Simulation summary

We ran PBE on AlCuGd [P6_3/mmc] and found that its unit cell volume is 122.5 Å³ and its number of atoms in the cell is 6.
We ran PBEsol on RuCrNb2 [P4/mmm] and found that its unit cell volume (4 atoms) is 59.40 Å³.
We ran r2SCAN on NiB [I4/mmm] and found that its unit cell volume (8 atoms) is 86.48 Å³ and its volume per atom is 10.81 Å³.
When Lu2Si4CN6 [P2_1/c] is calculated with r2SCAN, the volume of the conventional unit cell (52 atoms) is 593.3 Å³.
When PbPdO2 [Imma] is calculated with PBE, the unit cell volume is 252.0 Å³, the number of atoms in the cell is 16 and the volume per atom is 15.75 Å³.
We ran HSE06 on antifluorite Rb2O [Fm-3m] and found that its volume of the conventional unit cell is 310.7 Å³ and its number of atoms in the cell is 12.
We ran CHGNet 0.3.0 (machine-learned potential) on CrBaSb2 [I4/mmm] (remark: doubtful: it relaxed to a cell whose proportions differ from the given one's by over 8%) and found that its cell volume is 486.8 Å³ and its number of atoms in the cell is 16.
We ran PBE on SnCdTe3 [R3m] and found that its unit cell volume (hexagonal axes) is 459.2 Å³ and its number of formula units Z is 3.
When Mg2Sc3B4 [P-3m1] is calculated with r2SCAN, the unit cell volume is 129.8 Å³ and the number of atoms in the cell is 9.
When BaAl2SnO6 [P4/mmm] is calculated with PBE, the cell volume is 111.4 Å³ and the number of formula units Z is 1.
When SnIrTeSe6 [P-31c] is calculated with r2SCAN+rVV10, the volume of the conventional unit cell (Z = 2) is 437.6 Å³.
When C11H8Br2N4 [Cc] is calculated with r2SCAN+rVV10, the cell volume V (100 atoms) is 1131 Å³ and the volume per atom is 11.31 Å³.
When WMo2Te6 [P3m1] is calculated with rev-vdW-DF2, the cell volume (9 atoms) is 230.2 Å³.
We ran vdW-DF2 on Sb2S3 [R-3m] and found that its unit cell volume (hexagonal axes, 15 atoms) is 420.5 Å³.
We ran rSCAN on NaCdO2 [P4/mmm] and found that its volume of the unit cell (4 atoms) is 48.28 Å³.
When CaHOAt [C2/m] is calculated with AM05, the unit-cell volume (16 atoms) is 355.5 Å³.
When SnCdPb3S5 [R3m] is calculated with r2SCAN, the volume of the conventional unit cell (hexagonal axes) is 746.0 Å³ and the number of atoms in the cell is 30.
We ran r2SCAN on TaCuRb2Te4 [Fddd] and found that its unit cell volume is 2423 Å³, its number of atoms in the cell is 64 and its volume per atom is 37.86 Å³.
We ran PBEsol on ZnCd2Te3 [Cm] and found that its conventional cell volume is 383.8 Å³, its number of atoms in the cell is 12 and its volume per atom is 31.98 Å³.
We ran r2SCAN on AlBa2O3Cl [P4/nmm] and found that its unit-cell volume (Z = 2) is 241.6 Å³.
When K2NaAlGeS5 [P1] is calculated with r2SCAN, the conventional cell volume is 597.8 Å³ and the number of atoms in the cell is 20.
When Ta2WS2Se4 [Cm] is calculated with r2SCAN+D3(BJ), the unit-cell volume is 372.6 Å³ and the number of formula units Z is 2.
We ran vdW-DF3-opt2 on RuTa2CsTe3 [P2_1/m] and found that its volume of the unit cell is 409.8 Å³, its number of formula units Z is 2 and its volume per atom is 29.27 Å³.
When KSO4 [P-1] is calculated with PBEsol, the cell volume (12 atoms) is 188.4 Å³.